First-principles data

BaMgNiF6 (P-31c), (10-11) surface, ending in F over Ba, from the bulk band edges; r2SCAN+U; surface ionization energy: 6.94 eV
zircon-type YAsO4 (I41/amd), Si on As's site; r2SCAN with HSE06 band edges (remark: further charges may be stable); unpaired electrons (charge 0): 1; unpaired electrons (charge -1): 0.00